Simulation summary

gamma-yttrium disilicate (P2₁/c, no. 14) / r2SCAN / formation enthalpy: -3.50 eV atom⁻¹
CdIn₂GeAs₄(110) (I4̄2m, no. 121) / r2SCAN+rVV10 / γ_surf: 0.70 J/m^2
MgAlO(PO₄) (Pnnm, no. 58) / r2SCAN / volumetric mass density: 2.94 g/cm^3 / energy above the convex hull of competing phases: 107 meV/atom / cohesive energy: 5.71 eV atom⁻¹ [observed: MgAlO(PO4) (α, monoclinic): density 2.708 g/cm³ (298 K, calculated from X-ray cell)]
BaCa₂Ti₂O₇ (I4/mmm, no. 139) / r2SCAN / average volume of barium atoms by Bader partitioning: 20.1 Å³ / average volume of calcium atoms by Bader partitioning: 12.2 Å³ / average volume of titanium atoms by Bader partitioning: 6.7 Å³ / average volume of oxygen atoms by Bader partitioning: 13.4 Å³
NaCaLuH6 (P-6), at 5 GPa / PET-OMat-S (machine-learned potential) / frequency of the lowest Γ-point optical mode (negative values denote imaginary frequencies): 72.85 1/cm
Y₅PS₄ (I4/m, no. 87) / r2SCAN / average volume of yttrium atoms by Bader partitioning: 15.2 Å³ / average volume of phosphorus atoms by Bader partitioning: 29.8 Å³ / average volume of sulfur atoms by Bader partitioning: 27.2 Å³
Ca₈Ag₂Al (C2/m, no. 12) / r2SCAN (remark: elastically unstable) / volumetric mass density: 2.57 g/cm^3
La₂NiCu₃Sb₄ (P4̄m2, no. 115) / r2SCAN / Im ε_inter at ħω = 3 eV: 13 / Im ε_inter at ħω = 5 eV: 8.2
BiZrGe₂O₈ (I4̄m2, no. 119) / r2SCAN / reflectance at 450 nm: 11 % / reflectance at 550 nm: 14 % / reflectance at 633 nm: 15 % / reflectance at 650 nm: 14 %
MnHfSnO6 (P42nm) / HSE06 / calculated minimum direct band gap: 2.77 eV / calculated E_gap with SO coupling: 2.77 eV
V₆CoIr(211) (Pm3̄, no. 200) / r2SCAN / work function φ: 4.08 eV
LaFeSi3 (I4mm), (100) surface, 6.2 Å film / PBEsol / work function φ: 3.93 eV